Simulation summary

Within PBEsol+DMFT, monoclinic Zr<sub>2</sub>NiSi<sub>2</sub> in C2/m is found to have an electronic specific heat coefficient C<sub>el</sub>/T of 9.030 mJ/(mol K²).
Within r2SCAN meta-GGA, monoclinic Y<sub>4</sub>Nb<sub>2</sub>Al<sub>3</sub>C<sub>3</sub> in C2/c is found to have an energy above hull (E<sub>hull</sub>) of 77 meV per atom, a crystal binding energy relative to isolated atoms of 5.77 eV per atom, a N(E<sub>F</sub>) of 0.36 per eV per atom, an unenhanced Sommerfeld coefficient γ of 10.1 mJ/(mol K²) and a density of 4.87 g/cc.